crystal & space group & theory & remark & M_tot per f.u. [μ_B] \\
\hline
HfS2Te2V & P-3m1 & rVV10+SOC & another spin order may be lower & 1.30 \\